Calculated properties

orthorhombic Ba1 N2 Sn1 (Cmce) by r²SCAN+rVV10 -> density 6.09 g/cm³, energy above competing phases 111 meV/atom, cohesive energy 4.28 eV/atom
triclinic Ge1 Mn4 O24 Sb4 Sr7 (P1) by r2SCAN meta-GGA -> density 5.89 g/cm³, energy above competing phases 64 meV/atom, cohesive energy 5.03 eV/atom
cubic Ba3 Ge3 O12 Y2 (Ia-3d) by r2SCAN meta-GGA -> density 5.43 g/cm³, energy above competing phases 12 meV/atom, cohesive energy 5.84 eV/atom
orthorhombic Ca1 Cd1 Se2 (Pnma) by r2SCAN meta-GGA -> density 5.22 g/cm³, energy above competing phases 86 meV/atom, cohesive energy 3.51 eV/atom
CuFeO2 (I213) by r²SCAN+U -> density 3.75 g/cm³, energy above competing phases 242 meV/atom [experimental value: CuFeO2 (delafossite, R-3m): density 5.503 g/cm³ (calculated from lattice constants, X-ray cell)]
BeTe (P63mc) by r²SCAN+rVV10 -> density 5.07 g/cm³, energy above competing phases -459 meV/atom, cohesive energy 3.65 eV/atom [experimental value: BeTe (F-43m): density 5.09 g/cm³, cohesive energy 661 kJ/mol (heats of formation)]
tetragonal Fe3 Pt2 (I4/mmm) by r2SCAN meta-GGA -> density 13.6 g/cm³
tetragonal Al3 B1 Be2 S8 (P-4) by r2SCAN meta-GGA -> density 2.40 g/cm³, energy above competing phases 26 meV/atom, cohesive energy 4.52 eV/atom
amorphous Al48Si25Na15Y12 oxide by r²SCAN+rVV10 (remark: a learned potential made the glass) -> density 3.013 g/cm³, Young's modulus 88.574 GPa, mean coordination of the cations 4.625, mean bond length 1.947 Å, formation energy -3.141 eV/atom
monoclinic F3 H3 Hg2 O2 (P2_1) by r²SCAN+rVV10 -> density 7.00 g/cm³, energy above competing phases 20 meV/atom, cohesive energy 2.95 eV/atom
monoclinic ordered Ta0.25Nb0.75VO5 (Pm) by r2SCAN meta-GGA -> density 3.54 g/cm³
tetragonal N4 Zn1 Zr8 (I4/m) by r2SCAN meta-GGA -> density 6.71 g/cm³, energy above competing phases 75 meV/atom, cohesive energy 6.34 eV/atom, states at Fermi level 0.59 per eV per atom